Computed values

1. ReBr$_{3}$ (space group #166): r2SCAN+rVV10 shifted to the HSE06 gap calculated onset above band gap 0.02 eV, onset of direct absorption at 10 per μm 1.51 eV, direct absorption at 589 nm 1.0 per μm, efficiency of an ideal solar cell 0.5 μm thick by direct absorption 30.6 %
2. C$_{4}$H$_{20}$I$_{8}$N$_{2}$O$_{4}$Sb$_{2}$ (space group #14): r2SCAN shifted to the HSE06 gap + SOC calculated onset above band gap 0.03 eV, onset of direct absorption at 10 per μm 2.65 eV, direct absorption at 589 nm 0.00 per μm, efficiency of an ideal solar cell 0.5 μm thick by direct absorption 15.4 %
3. Cu$_{2}$ZnSiSe$_{2}$S$_{2}$ (space group #42): r2SCAN shifted to the HSE06 gap calculated onset above band gap 0.10 eV, onset of direct absorption at 10 per μm 3.15 eV, direct absorption at 589 nm 1.1 per μm, efficiency of an ideal solar cell 0.5 μm thick by direct absorption 19.0 %
4. CsRbAs2S4 (space group C2): r2SCAN+rVV10 shifted to the HSE06 gap calculated onset above band gap 0.06 eV, onset of direct absorption at 10 per μm 3.27 eV, direct absorption at 589 nm 0.00 per μm, efficiency of an ideal solar cell 0.5 μm thick by direct absorption 6.9 %
5. Na$_{6}$WN$_{4}$ (space group #186): r2SCAN shifted to the HSE06 gap calculated onset above band gap 0.32 eV, onset of direct absorption at 10 per μm 4.05 eV, direct absorption at 589 nm 0.00 per μm, efficiency of an ideal solar cell 0.5 μm thick by direct absorption 4.3 %
6. CaSn$_{3}$Te$_{4}$ (space group #65): r2SCAN+rVV10 shifted to the HSE06 gap calculated onset above band gap 0.18 eV, onset of direct absorption at 10 per μm 1.15 eV, direct absorption at 589 nm 73 per μm, efficiency of an ideal solar cell 0.5 μm thick by direct absorption 8.4 %
7. AuO (space group #14): r2SCAN shifted to the HSE06 gap calculated onset above band gap 0.38 eV, onset of direct absorption at 10 per μm 1.60 eV, direct absorption at 589 nm 10 per μm, efficiency of an ideal solar cell 0.5 μm thick by direct absorption 21.2 %
8. Na$_{2}$Zn$_{3}$SnP$_{4}$ (space group #8): r2SCAN shifted to the HSE06 gap calculated onset above band gap 0.79 eV, onset of direct absorption at 10 per μm 2.69 eV, direct absorption at 589 nm 4.4 per μm, efficiency of an ideal solar cell 0.5 μm thick by direct absorption 21.3 %
9. Cu2CdSiSe2S2 (space group C2): r2SCAN shifted to the HSE06 gap calculated onset above band gap 0.07 eV, onset of direct absorption at 10 per μm 3.11 eV, direct absorption at 589 nm 2.6 per μm, efficiency of an ideal solar cell 0.5 μm thick by direct absorption 22.8 %
10. NiSbO$_{2}$ (space group #20): r2SCAN+U shifted to the HSE06 gap calculated onset above band gap 0.01 eV, onset of direct absorption at 10 per μm 1.56 eV, direct absorption at 589 nm 16 per μm, efficiency of an ideal solar cell 0.5 μm thick by direct absorption 26.1 %
11. Na$_{3}$PrTb$_{2}$Te$_{6}$ (space group #12): r2SCAN+rVV10 shifted to the HSE06 gap (remark: 4f levels left out) calculated onset above band gap 1.01 eV, onset of direct absorption at 10 per μm 2.83 eV, direct absorption at 589 nm 0.00 per μm, efficiency of an ideal solar cell 0.5 μm thick by direct absorption 5.2 %
12. Li$_{2}$PbOsCl$_{8}$ (space group #2): r2SCAN+rVV10 shifted to the HSE06 gap calculated onset above band gap 0.08 eV, onset of direct absorption at 10 per μm 1.59 eV, direct absorption at 589 nm 0.99 per μm, efficiency of an ideal solar cell 0.5 μm thick by direct absorption 27.1 %
13. C$_{20}$H$_{16}$N$_{2}$O$_{2}$ (space group #2): r2SCAN+rVV10 shifted to the HSE06 gap calculated onset above band gap 0.21 eV, onset of direct absorption at 10 per μm 3.20 eV, direct absorption at 589 nm 0.00 per μm, efficiency of an ideal solar cell 0.5 μm thick by direct absorption 2.6 %
14. Ba$_{2}$AlSiP (space group #11): r2SCAN+rVV10 shifted to the HSE06 gap calculated onset above band gap 0.26 eV, onset of direct absorption at 10 per μm 1.09 eV, direct absorption at 589 nm 25 per μm, efficiency of an ideal solar cell 0.5 μm thick by direct absorption 17.5 %
15. AgZnInSe$_{3}$ (space group #8): r2SCAN+rVV10 shifted to the HSE06 gap calculated onset above band gap 0.11 eV, onset of direct absorption at 10 per μm 2.78 eV, direct absorption at 589 nm 6.4 per μm, efficiency of an ideal solar cell 0.5 μm thick by direct absorption 26.7 %
16. Na3PmBi2Te6 (space group C2/m): r2SCAN+rVV10 shifted to the HSE06 gap (remark: 4f levels left out) calculated onset above band gap 0.20 eV, onset of direct absorption at 10 per μm 2.50 eV, direct absorption at 589 nm 0.00 per μm, efficiency of an ideal solar cell 0.5 μm thick by direct absorption 12.3 %
17. HgF (space group #139): r2SCAN+rVV10 shifted to the HSE06 gap calculated onset above band gap 1.66 eV, onset of direct absorption at 10 per μm 3.82 eV, direct absorption at 589 nm 0.00 per μm, efficiency of an ideal solar cell 0.5 μm thick by direct absorption 0.4 %
18. CuIn$_{5}$Se$_{8}$ (space group #5): r2SCAN+rVV10 shifted to the HSE06 gap calculated onset above band gap 0.09 eV, onset of direct absorption at 10 per μm 2.39 eV, direct absorption at 589 nm 4.0 per μm, efficiency of an ideal solar cell 0.5 μm thick by direct absorption 28.8 %
19. LiPt(SO$_{4}$)$_{2}$ (space group #12): r2SCAN shifted to the HSE06 gap calculated onset above band gap 0.28 eV, onset of direct absorption at 10 per μm 2.90 eV, direct absorption at 589 nm 0.00 per μm, efficiency of an ideal solar cell 0.5 μm thick by direct absorption 5.9 %
20. Ag$_{2}$HgSiTe$_{4}$ (space group #121): r2SCAN+rVV10 shifted to the HSE06 gap calculated onset above band gap 0.04 eV, onset of direct absorption at 10 per μm 1.67 eV, direct absorption at 589 nm 21 per μm, efficiency of an ideal solar cell 0.5 μm thick by direct absorption 21.4 %
21. KEr$_{2}$Cu$_{3}$Se$_{5}$ (space group #63): r2SCAN shifted to the HSE06 gap (remark: 4f levels left out) calculated onset above band gap 0.46 eV, onset of direct absorption at 10 per μm 2.82 eV, direct absorption at 589 nm 0.00 per μm, efficiency of an ideal solar cell 0.5 μm thick by direct absorption 11.7 %
22. C$_{6}$H$_{4}$Cl$_{2}$N$_{2}$NiO (space group #13): r2SCAN+rVV10 shifted to the HSE06 gap calculated onset above band gap 0.40 eV, onset of direct absorption at 10 per μm 3.58 eV, direct absorption at 589 nm 0.00 per μm, efficiency of an ideal solar cell 0.5 μm thick by direct absorption 5.3 %
23. LiTlCdSe$_{3}$ (space group #8): r2SCAN+rVV10 shifted to the HSE06 gap calculated onset above band gap 0.05 eV, onset of direct absorption at 10 per μm 2.32 eV, direct absorption at 589 nm 7.2 per μm, efficiency of an ideal solar cell 0.5 μm thick by direct absorption 31.0 %
24. C$_{14}$H$_{11}$BrClNO (space group #2): r2SCAN+rVV10 shifted to the HSE06 gap calculated onset above band gap 0.00 eV, onset of direct absorption at 10 per μm 2.93 eV, direct absorption at 589 nm 0.00 per μm, efficiency of an ideal solar cell 0.5 μm thick by direct absorption 5.5 %